First-principles data

We ran r2SCAN on Ge4 Ni3 Sc2 (space group Cmce, no. 64) and found that its Ge 4p orbital occupancy per atom is 3.0 and its band center ε_4p − EF of occupied Ge states is -3.79 eV. We ran r2SCAN on 4H-zinc(II) sulfide and found that its explicit (electron-phonon) part of the temperature derivative of the energy gap at room temperature is -0.44 meV/K, its electron-phonon zero-point renormalization of the band gap (fixed lattice) is -104 meV and its explicit electron-phonon contribution to the Eg shift at room temperature (zero-point plus thermal) is -193 meV. We ran HSE06 on a-Si0.74Sc0.26Ox (remark: a learned potential made the glass) and found that its theoretical electronic gap counting tail states is 5.849 eV. When Cu3 Sc2 Zn1 (space group P-3m1, no. 164) is calculated with r2SCAN, the DOS within ~0.2 eV of EF is 0.575 states/eV per atom, the direction-averaged Drude plasma frequency is 4.922 eV, the unscreened plasma energy in the basal plane is 4.593 eV, the c-axis unscreened plasma energy is 5.522 eV, the mean ρ0 × λ over crystal directions is 9.913 10⁻¹⁶ Ω m² and the product of resistivity and electron mean free path in the ab plane is 10.88 10⁻¹⁶ Ω m². When I4 Li1 O12 Pd1 (space group P-1, no. 2) is calculated with r2SCAN+rVV10, the ΔEf is -0.5 eV atom⁻¹. We ran r2SCAN+rVV10 shifted to the HSE06 gap on lanthanum yttrium sulfide (LaYS3) (space group Pnma, no. 62) and found that its long-wavelength index of refraction is 2.43, its electronic contribution to the dielectric constant is 5.89, its refractive index n (λ = 589 nm) is 2.56, its birefringence Δn at long wavelengths is 0.075, its double refraction for 589 nm light is 0.089 and its reciprocal dispersive power is 14. We ran r2SCAN on As1 Ca4 O1 Sb1 (space group I4mm, no. 107) and found that its As quadrupolar coupling constant CQ (absolute value) is 22.0 MHz, its max. NQR freq. (As) is 11.0 MHz, its Vzz at the O nucleus is 2.29 ×10²¹ V/m², its EFG asymmetry (O) is 0.00, its O quadrupolar coupling constant CQ (absolute value) is 1.42 MHz and its max. NQR freq. (O) is 0.426 MHz. We ran r2SCAN+SOC on a neutral Zn-on-Mg antisite in MgHfCuZn (space group F-43m) (32-atom cell) and found that its DOS within ~0.4 eV of EF is 0.332 states/eV per atom. When N3 Ti2 V2 Zn1 (space group P63/mmc, no. 194) is calculated with r2SCAN, the maximum local magnetic moment is 0.88 μ_B, the volume magnetization μ0M is 0.00 T, the magnitude of the spin polarisation of the Fermi-level density of states is 0.00 % and the energetic preference for ferromagnetism over the lowest-lying alternative ordering is -32.7 meV per magnetic atom. When Bi1 Lu1 O4 (space group P2/c, no. 13) is calculated with r2SCAN, the C46 is -3.8 GPa. We ran r2SCAN on Cr1 Hf1 Ta1 (space group Imma, no. 74) and found that its density of states at the Fermi level is 1.09 per eV per atom. We ran PET-OMat-S (machine-learned potential) on Cu1 V3 Zn1 (space group I4mm, no. 107) and found that its lowest zone-center optical phonon frequency (negative if imaginary) is 125.8 cm-1. When Mg3 N1 P1 (space group P4/mbm, no. 127) is calculated with r2SCAN, the bulk modulus B is 99 GPa. When Al1 Au1 Ti1 (space group P-6m2, no. 187) is calculated with GAM, the lowest zone-center optical phonon frequency (negative if imaginary) is 61.23 cm-1. When Bi1 La2 Ni4 Sb3 (space group P-4m2, no. 115) is calculated with HSE06, the theoretical SOC-corrected band gap is 0.00 eV. When As1 Ba2 Pd2 (space group C2/m, no. 12) is calculated with r2SCAN+rVV10, the optical dielectric constant (real part, 633 nm) is 5.5 and the imaginary dielectric function ε2(633 nm) is 9.9. When uzonite (tetraarsenic pentasulfide) is calculated with the RPA on formation and cohesion (on r2SCAN's orbitals), the E_f (RPA) is -0.18 eV atom⁻¹. We ran r2SCAN on Ga3Pu(BO3)4 (space group C2) and found that its on-site magnetic moment m_Pu is 4.44 μ_B. We ran HSE06 on MgRuPdIn (space group F-43m) (-0.8% biaxial strain in the (111) plane) and found that its lowest zone-center optical phonon frequency (negative if imaginary) is 164.4 cm-1. When B1 K2 Na1 P2 (space group C2/m, no. 12) is calculated with HSE06, the electronic contribution to the dielectric constant is 4.11, the refractive index n is 2.03, the birefringence is 0.287, the reflectivity below the band gap is 0.115 and the optical polarizability is 19.4 Å³ per formula unit. We ran PET-OMat-S (machine-learned potential) on Cu3 Mo2 Ni1 (space group P-6m2, no. 187) (remark: without LO-TO splitting) and found that its top zone-centre optical mode is 263 cm-1. We ran r2SCAN+rVV10 shifted to the HSE06 gap on C9H15BN8 (space group P-1, no. 2) and found that its long-wavelength index of refraction is 1.66, its electronic contribution to the dielectric constant is 2.75, its refractive index n (λ = 589 nm) is 1.68, its birefringence Δn at long wavelengths is 0.163, its double refraction for 589 nm light is 0.174 and its reciprocal dispersive power is 40. When Cd substituting for Au in purple plague (AuAl2) (space group Fm-3m) (1 in 8) is calculated with vdW-DF-C09 (remark: doubtful: it includes the strain energy of another functional's geometry), the substitutional energy is 1.9 eV. When B4 Os3 Rh1 Sr1 (space group P2, no. 3) is calculated with r2SCAN, with independent particles, the thin-film extinction coefficient (k) at λ = 365 nm is 2.37 and the Re(ñ) of the film at 365 nm is 3.13. When CoHf2NbS6 (space group R-3) is calculated with r2SCAN, the cell volume per atom is 19 Å³/atom. When a native O interstitial (O_i) in Ga1 O6 Sc3 (space group R-3, no. 148) is calculated with r2SCAN with HSE06 band edges (remark: further charges may be stable), the no-phonon line energy for electron trapping by the defect in charge state 0 is 3.18 eV and the Franck–Condon relaxation energy on electron trapping by the 0 charge state is 2.92 eV. We ran r2SCAN on Pd7 Sb2 Te2 Zn1 (space group I4/mmm, no. 139) and found that its ε2^inter(3 eV) is 9.7 and its ε2^inter(5 eV) is 4.4. When ordered Hf0.5Zr1.5C (space group Amm2, no. 38) is calculated with r2SCAN, the magnetic moment per atom is 0.0 μB per atom. When Fe4 Hf1 Ir1 (space group F-43m, no. 216) is calculated with r2SCAN, the Hf 5d orbital occupancy per atom is 3.2, the band center ε_5d − EF of occupied Hf states is -2.90 eV, the Fe 3d orbital occupancy per atom is 6.7, the band center ε_3d − EF of occupied Fe states is -2.72 eV, the Ir 5d orbital occupancy per atom is 8.0 and the band center ε_5d − EF of occupied Ir states is -3.09 eV. We ran r2SCAN on Ti1 V6 W1 (space group Amm2, no. 38) and found that its size of the spin moment per titanium atom with spin-orbit interaction included is 0.16 μ_B. We ran r2SCAN+rVV10 with HSE06 band edges on a Si atom occupying a W lattice site (Si_W) in 2H-tungsten disulphide and found that its (2−/−) double acceptor level above the valence band is 0.88 eV and its (2−/−) double acceptor level below the conduction band is 0.70 eV. We ran r2SCAN+rVV10 on Cu (100) on top of GeAsSe (001) and found that its shortest nearest-neighbor distance across the interface is 2.41 Å and its interface dipole Δ is -0.06 eV.